Crystal & Space group & System & Theory & Remark & Surface energy [J/m2] \\
\hline
Bi$_2$PdRh (02-21) surface & P-3m1 & - & r2SCAN+rVV10 & - & 0.98 \\
ZnPt$_7$Ca$_2$P$_3$ (116) surface & I-4m2 & - & r²SCAN & - & 1.14 \\
Ag$_5$Pd (001) surface & Cmmm & - & r²SCAN & - & 1.13 \\
Y$_2$B$_4$C (100) surface & Pbam & - & r²SCAN & - & 1.47 \\
Ti$_2$BaTe$_4$ (110) surface & C2/m & - & r²SCAN & - & 0.29 \\
AlOs$_2$Re$_2$W$_2$V$_3$ (100) surface & I4/mmm & - & r²SCAN & - & 3.19 \\
Ga$_2$Zr (001) surface & Cmmm & outermost layer half a layer of Ga, subsurface Zr$_2$Ga & r²SCAN & - & 1.80 \\
SnIn$_3$GeSbAs$_2$ (11-23) surface & R3m & - & r²SCAN & - & 0.66 \\
Pd$_3$SrO$_6$ (001) surface & Cmmm & - & r²SCAN & - & 1.09 \\
ZnCdS$_2$ (010) surface & Pmc2$_1$ & outermost layer CdS, subsurface Zn & r²SCAN & - & 0.47 \\
Cd$_4$MgO$_5$ (001) surface & I4/mmm & 11.5 Å film & LDA & doubtful: it includes the strain energy of another functional's geometry & 0.96 \\
ZrTiC2 & R-3m & (11-20) surface, 9.5 Å film & PET-OMat-S (machine-learned potential) & - & 3.00 \\